Computed values

formula	space group	functional	result
SrSn3	R-3m, rhombohedral	HSE06 with spin-orbit coupling	band gap by HSE06 with spin-orbit coupling 0.00 eV; inversion energy by HSE06 (negative if inverted) -0.34 eV; topological band gap by HSE06 0.00 eV
PbHgO3	R-3c	HSE06 with spin-orbit coupling	band gap by HSE06 with spin-orbit coupling 0.00 eV; inversion energy by HSE06 (negative if inverted) 0.22 eV